Formula & Symmetry & Method & Result \\
\hline
La2Pd6SbP & Pmmn, No. 59 & DFT-r2SCAN & nearest neighbours (Pd–P) 2.34 Å; nearest neighbours (Pd–Sb) 2.60 Å; nearest neighbours (La–Pd) 3.05 Å \\
NaCd2InO4 & I-42m, No. 121 & DFT-r2SCAN & nearest neighbours (In–O) 2.06 Å; nearest neighbours (Cd–O) 2.20 Å; nearest neighbours (Na–O) 2.29 Å \\
UNpO4 & R-3m, No. 166 & r²SCAN+U & nearest neighbours (Np–O) 2.36 Å; nearest neighbours (U–O) 2.36 Å \\
YSb2 & Pnma & r²SCAN+rVV10 & nearest neighbours (Sb–Sb) 3.03 Å; nearest neighbours (Y–Sb) 3.15 Å \\